DFT results

With r2SCAN, we obtain for MnFe4Co4Ni (P4mm) (remark: another spin order may be lower) a magnetic moment of 21.17 μB/formula unit.

With r2SCAN, we obtain for Cu3Zn (I4/mmm) a magnetic moment of 0.00 μB/formula unit.

Calculations on Cs₃AsO₃ (P2₁3) with r2SCAN+rVV10 yield a net magnetic moment of 0.00 μB/formula unit.

Calculations on V5S8 (C2/m) with r2SCAN (remark: the magnetic order is undecided) yield a net moment of 1.24 μB/formula unit.

Calculations on Mg₅Sc₆Sb (Cmmm) with r2SCAN yield a magnetic moment of 0.00 μB per formula unit.

Calculations on Mn₃BiF₁₂ (R3̄) with PBE yield a total magnetic moment per formula unit of 12.0 μB.

Calculations on VPb₂O₂F₅ (P1̄) with PBE+U yield a total magnetic moment per formula unit of 0.00 μB.

With r2SCAN+rVV10, we obtain for PtI4 (P3121) a total magnetic moment of 0.00 μB/formula unit.

With LDA, we obtain for Cu₂CoBa (R3̄m) (remark: another spin order may be lower) a total magnetic moment per formula unit of 1.10 Bohr magnetons.

With r2SCAN, we obtain for Os₄V₃Si (Im3̄m) a total magnetic moment per formula unit of 2.36 μB.

Calculations on Mn5Ge (Cmmm) with r2SCAN+rVV10 (remark: the magnetic order is undecided) yield a magnetic moment of 2.26 μB per formula unit.

Calculations on ZnCuCr4Se8 (F-43m) with r2SCAN yield a total spin moment of 11.16 μB/formula unit.